DFT-r2SCAN run on Hf2Ti4In2N [I4/mmm] finished: normalized volume derivative of the magnetic moment, (V/M)(dM/dV) = 2.74, bulk modulus = 122 GPa
WC run on HfIrAg [Cmcm], cell parameters taken from HfIrCu finished: density of states within about 0.2 eV of the Fermi energy = 0.401 states/eV per atom